Boltzmann equation in r²SCAN+U gives La2NiTiO6 (P21/c) (remark: without scattering by spins) a ratio of the best direction's lattice thermal conductivity to the worst's at 300 K by the Boltzmann equation in r2SCAN+U of 1.20, a lattice thermal conductivity in its worst direction at 300 K by the Boltzmann equation in r2SCAN+U of 3.75 W/(m K) and a mean lattice thermal conductivity in r2SCAN+U at 300 K of 4.21 W/(m K).

Boltzmann equation in r²SCAN+U predicts that ScWO₄ (Cmmm) (remark: without scattering by spins) has a ratio of the best direction's lattice thermal conductivity to the worst's at 300 K by the Boltzmann equation in r2SCAN+U of 2.26, a lattice thermal conductivity in its worst direction at 300 K by the Boltzmann equation in r2SCAN+U of 14.11 W/(m K), a mean lattice thermal conductivity at 300 K by the Boltzmann equation in r2SCAN+U of 20.72 W/(m K) and a mean lattice thermal conductivity in r2SCAN+U at 300 K in grains of 20 nm of 8.09 W/(m K).

Boltzmann equation in r²SCAN+U predicts that TbBiV₂W₂O₁₂ (P2₁) (remark: without scattering by spins) has a ratio of the best direction's lattice thermal conductivity to the worst's at 300 K by the Boltzmann equation in r2SCAN+U of 1.35, a lattice thermal conductivity in its worst direction at 300 K by the Boltzmann equation in r2SCAN+U of 2.02 W/(m K) and a mean lattice thermal conductivity in r2SCAN+U at 300 K of 2.41 W/(m K).

Boltzmann equation in r²SCAN+U gives Mg₁₅CoO₁₆ (P4/mmm) (remark: without scattering by spins) a ratio of the best direction's lattice thermal conductivity to the worst's at 300 K by the Boltzmann equation in r2SCAN+U of 1.09, a lattice thermal conductivity in its worst direction at 300 K by the Boltzmann equation in r2SCAN+U of 34.64 W/(m K) and a mean lattice thermal conductivity in r2SCAN+U at 300 K of 35.7 W/(m K).

Boltzmann equation in r²SCAN+U predicts that Co₂FeO₄ (iron cobaltite) (Imma) (remark: without scattering by spins) has a ratio of the best direction's lattice thermal conductivity to the worst's at 300 K by the Boltzmann equation in r2SCAN+U of 1.05, a lattice thermal conductivity in its worst direction at 300 K by the Boltzmann equation in r2SCAN+U of 31.10 W/(m K) and a mean lattice thermal conductivity in r2SCAN+U at 300 K of 31.7 W/(m K).